CrFe₃Zn₂O₈ (R3̄m, rhombohedral) / r2SCAN+U / K/G: 2.48 / speed of longitudinal sound waves: 7.36 km s⁻¹ / transverse sound velocity: 3.77 km s⁻¹ / average sound speed v_avg: 4.22 km s⁻¹ / Debye temp.: 571 K / κ_min: 1.7 W/(m·K)
CrY₂SrN₄ (Cmcm, orthorhombic) / r²SCAN / K/G: 1.73 / speed of longitudinal sound waves: 6.77 km s⁻¹ / transverse sound velocity: 3.87 km s⁻¹ / average sound speed v_avg: 4.30 km s⁻¹ / Debye temp.: 522 K / κ_min: 1.3 W/(m·K)
LuP3O9 (Cc) / r²SCAN / K/G: 1.23 / speed of longitudinal sound waves: 4.70 km s⁻¹ / transverse sound velocity: 2.94 km s⁻¹ / average sound speed v_avg: 3.24 km s⁻¹ / Debye temp.: 397 K / κ_min: 1.0 W/(m·K)
AlTa₆Sb (Pm3̄, cubic) / r²SCAN (remark: metallic, and in good metals electrons carry most of the heat) / K/G: 3.70 / speed of longitudinal sound waves: 4.28 km s⁻¹ / transverse sound velocity: 1.91 km s⁻¹ / average sound speed v_avg: 2.15 km s⁻¹ / Debye temp.: 245 K / κ_min: 0.66 W/(m·K)